{"formula": "Th2MnCoC2H2", "sg": "P42/mnm", "case": "double counting: fixed, bands: r2scan, kelvin: 600", "xc": "r2SCAN+DMFT at 600 K with a fixed double counting", "magnetic-ion contribution to the states at the poorer edge of the DMFT gap (0 if there is no gap or a wide band sets it) [%]": 0.00}
{"formula": "CdTi₂Se₄", "sg": "Fd3̄m", "case": "double counting: fixed, bands: r2scan, kelvin: 600", "xc": "r2SCAN+DMFT at 600 K with a fixed double counting", "magnetic-ion contribution to the states at the poorer edge of the DMFT gap (0 if there is no gap or a wide band sets it) [%]": 0.00}
{"formula": "dhcp iron(I) hydride", "sg": "P6₃/mmc", "case": "double counting: fixed, bands: r2scan, kelvin: 600", "xc": "r2SCAN+DMFT at 600 K with a fixed double counting", "magnetic-ion contribution to the states at the poorer edge of the DMFT gap (0 if there is no gap or a wide band sets it) [%]": 0.00, "mean persistent Fe moment (DMFT) [μ_B]": 1.23}
{"formula": "Ba₂Nb₅O₉", "sg": "P4/mmm", "xc": "PBEsol+DMFT at 600 K", "magnetic-ion contribution to the states at the poorer edge of the DMFT gap (0 if there is no gap or a wide band sets it) [%]": 0.00}
{"formula": "CaNiBN", "sg": "P4/nmm", "case": "double counting: fixed, bands: r2scan, kelvin: 600", "xc": "r2SCAN+DMFT at 600 K with a fixed double counting", "magnetic-ion contribution to the states at the poorer edge of the DMFT gap (0 if there is no gap or a wide band sets it) [%]": 0.00}
{"formula": "Ti₂NbAl₅", "sg": "P4/mbm", "case": "double counting: fixed, bands: r2scan, kelvin: 600", "xc": "r2SCAN+DMFT at 600 K with a fixed double counting", "magnetic-ion contribution to the states at the poorer edge of the DMFT gap (0 if there is no gap or a wide band sets it) [%]": 0.00}
{"formula": "Sc₂MoMn₆", "sg": "I4₁/amd", "case": "double counting: fixed, bands: r2scan, kelvin: 600", "xc": "r2SCAN+DMFT at 600 K with a fixed double counting", "magnetic-ion contribution to the states at the poorer edge of the DMFT gap (0 if there is no gap or a wide band sets it) [%]": 0.00}
{"formula": "TaMoC", "sg": "C2/m", "xc": "PBEsol+DMFT at 600 K with a fixed double counting", "magnetic-ion contribution to the states at the poorer edge of the DMFT gap (0 if there is no gap or a wide band sets it) [%]": 0.00}
{"formula": "HfTi₂Fe₂Rh₃Sn₃", "sg": "Imm2", "case": "double counting: fixed, bands: r2scan, kelvin: 600", "xc": "r2SCAN+DMFT at 600 K with a fixed double counting", "magnetic-ion contribution to the states at the poorer edge of the DMFT gap (0 if there is no gap or a wide band sets it) [%]": 0.00}
{"formula": "MnPt", "sg": "P4/mmm", "xc": "PBEsol+DMFT at 600 K with a fixed double counting", "magnetic-ion contribution to the states at the poorer edge of the DMFT gap (0 if there is no gap or a wide band sets it) [%]": 0.00, "mean persistent Mn moment (DMFT) [μ_B]": 3.93}
{"formula": "Co₃In₂Ge₂", "sg": "Immm", "xc": "PBEsol+DMFT at 600 K with a fixed double counting", "magnetic-ion contribution to the states at the poorer edge of the DMFT gap (0 if there is no gap or a wide band sets it) [%]": 0.00, "mean persistent Co moment (DMFT) [μ_B]": 0.23}
{"formula": "VPd₅", "sg": "Cmmm", "case": "double counting: fixed, bands: r2scan, kelvin: 600", "xc": "r2SCAN+DMFT at 600 K with a fixed double counting", "magnetic-ion contribution to the states at the poorer edge of the DMFT gap (0 if there is no gap or a wide band sets it) [%]": 0.00}
{"formula": "Ta₈Fe₁₆Zn₃Ge₅", "sg": "P4/mmm", "case": "double counting: fixed, bands: pbesol, kelvin: 600", "xc": "PBEsol+DMFT at 600 K with a fixed double counting", "magnetic-ion contribution to the states at the poorer edge of the DMFT gap (0 if there is no gap or a wide band sets it) [%]": 0.00}
{"formula": "orthorhombic dimanganese boride", "xc": "PBEsol+DMFT at 600 K with a fixed double counting", "magnetic-ion contribution to the states at the poorer edge of the DMFT gap (0 if there is no gap or a wide band sets it) [%]": 0.00}
{"formula": "NiPdSi", "sg": "P6̄2m", "xc": "r2SCAN+DMFT at 600 K with a fixed double counting", "magnetic-ion contribution to the states at the poorer edge of the DMFT gap (0 if there is no gap or a wide band sets it) [%]": 0.00}
{"formula": "Sr₇Ni₂Pd₁₅", "sg": "P3̄m1", "case": "double counting: fixed, bands: r2scan, kelvin: 600", "xc": "r2SCAN+DMFT at 600 K with a fixed double counting", "magnetic-ion contribution to the states at the poorer edge of the DMFT gap (0 if there is no gap or a wide band sets it) [%]": 0.00}